Task: estimate the GGA-PBEsol result for Cs₂SiH₆ (space group Fm3̄m).
Answer: bulk modulus K 19 GPa

Q: What does SCAN+rVV10 give for LiHgBiF₆ (space group P3)?
A: The computed direct gap E_g,dir is 4.298 eV.